AuSn(10-11)/YNiSb(100)
functional: r2SCAN+rVV10
shortest interfacial contact distance: 2.59 Å

Cu(100)/cubic LaAlO3(100)
functional: r2SCAN+rVV10
shortest interfacial contact distance: 2.12 Å
interface dipole: 1.62 eV

V3B2(201)/Bi2MoO6(100)
functional: r2SCAN+rVV10
shortest interfacial contact distance: 1.88 Å
interface dipole: -0.11 eV

Fd-3m C(111) on Pnma SrZnO2(001)
functional: r2SCAN+rVV10
shortest interfacial contact distance: 1.38 Å

trigonal GeO2(10-10)/Bi2MoO6(120)
functional: r2SCAN+rVV10
shortest interfacial contact distance: 1.76 Å
interface dipole: 1.27 eV

Nb3Au(100)/TiO2(112) [I41/amd]
functional: r2SCAN+rVV10
shortest interfacial contact distance: 2.04 Å
interface dipole: -1.42 eV

YGa2(0001)/V2O5(001)
functional: r2SCAN+rVV10
shortest interfacial contact distance: 2.19 Å
interface dipole: -3.37 eV

Nb4AlC3(0001)/Ba4Ta2O9(0001)
functional: r2SCAN+rVV10
shortest interfacial contact distance: 3.05 Å
interface dipole: 1.31 eV

Mn3Ga(001)/orthorhombic BaTiO3(010)
functional: r2SCAN+rVV10
shortest interfacial contact distance: 1.97 Å
interface dipole: 0.60 eV

cubic PbTiO3(100)/Si(100)
functional: r2SCAN+rVV10
shortest interfacial contact distance: 1.75 Å
interface dipole: -1.26 eV

Pm-3m LaPd3(100) on P212121 Rb2S5(001)
functional: r2SCAN+rVV10
shortest interfacial contact distance: 2.29 Å
interface dipole: -0.49 eV

Ti(0001)/YF3(010)
functional: r2SCAN+rVV10
shortest interfacial contact distance: 2.05 Å
interface dipole: 1.22 eV